DFT results

Cs4Mg3Br4Cl6 (space group Cmce) by PBE0 → calculated E_g^dir 6.31 eV, calculated E_gap with SO coupling 6.18 eV, volumetric mass density 3.32 g cm⁻³, energy relative to competing phases 11 meV per atom
monoclinic LuNbO4 (lutetium orthoniobate) (space group P2/c), point defect Ti_Nb by r2SCAN with HSE06 band edges → no-phonon line energy for electron trapping by the defect in charge state 0 3.93 eV, relaxation energy for electron capture in charge state 0 1.13 eV, avg. phonon energy (e⁻ capture at q = 0) 54 meV, S (Huang–Rhys, lower bound) for e⁻ capture at q = 0 21.1, classical barrier for nonradiative electron capture in the 0 charge state 1.72 eV, peak photon energy emitted if electron capture by the 0 charge state is radiative 2.79 eV
triclinic Rb2LiNp3S8 (rubidium lithium neptunium sulfide) (space group P1) by r2SCAN+rVV10 → electron effective mass m* 3.10 m₀
tetragonal CaAu3Si (calcium gold silicide) (space group P4/nmm) by r²SCAN → plasma energy 5.25 eV, RMS Fermi velocity 7.36 ×10⁵ m/s, ρλ 14.0 ×10⁻¹⁶ Ω m², smallest principal plasma frequency 4.94 eV, max. plasma freq. 5.82 eV, ρλ product along the best axis 10.9 ×10⁻¹⁶ Ω m²
Ba6Pd2S (space group P21/c) by r²SCAN → PDOS(E_F) of barium 5d orbitals per eV per atom of Ba 0.77, PDOS(E_F) of palladium 4d orbitals per eV per atom of Pd 0.058, PDOS(E_F) of sulfur 3p orbitals per eV per atom of S 0.10
trigonal MnCr2O8 (manganese chromium oxide) (space group P-3) by r2SCAN+U+rVV10 shifted to the HSE06 gap → threshold energy for direct absorption of 1 per micrometer 2.92 eV, calculated E_onset − E_g 0.12 eV, threshold energy for direct absorption of 10 per micrometer 3.16 eV, direct-transition absorption coefficient α(589 nm) 0.00 per μm, ideal solar cell efficiency for a 0.5 μm thick absorber with direct absorption only 5.3 %
orthorhombic LaTiNO2 (space group I2_12_12_1), (001) plane strained biaxially by +3% by PBE0 → calculated direct band gap 3.037 eV
SrGa2Se2Te2 (space group Cccm), I substituting for Se, 1 in 8 by r2SCAN+rVV10 (remark: doubtful: it includes the strain energy of another functional's geometry) → substitution energy 0.91 eV